Computed values

r2SCAN+rVV10 predicts that dicobalt silicide (100) on top of magnesium pyrovanadate (001) has a smallest cross-interface atomic separation of 1.83 Å and a dipole-induced potential shift at the interface of -0.471 eV.